| formula | symmetry | method | result |
|---|---|---|---|
| CuHgCo2S4 | P2/m | DFT (r2SCAN) | conventional cell volume (8 atoms) 136.7 Å³; volume per atom 17.08 Å³ |
| In₂GaTeSe₂ | Cm, #8 | HSE06+D3 | conventional cell volume 741.3 Å³; number of formula units Z 4; volume per atom 30.89 Å³ |
| C₁₂H₉FN₂O | Cc, #9 | r2SCAN+rVV10 | conventional cell volume (100 atoms) 976.0 Å³; volume per atom 9.760 Å³ |
| Mg2Be3SSe4 | R3m | DFT (PBEsol) | conventional cell volume (hexagonal axes) 590.9 Å³; number of atoms in the cell 30 |
| intermetallic WNiPd₃ | Cm, #8 | SevenNet-0 (machine-learned potential) | conventional cell volume (Z = 2) 143.9 Å³ |
| AlSnSb (aluminum tin antimonide) | P-3m1, #164 | BLYP | conventional cell volume 209.5 Å³; number of atoms in the cell 6; volume per atom 34.91 Å³ |
| Tl₄CdI₆ (thallium cadmium iodide) | P4/mnc, #128 | optB86b-vdW | conventional cell volume 807.2 Å³; number of atoms in the cell 22; volume per atom 36.69 Å³ |
| BiNiSe | P213 | r2SCAN+rVV10 | conventional cell volume 237.6 Å³; number of formula units Z 4 |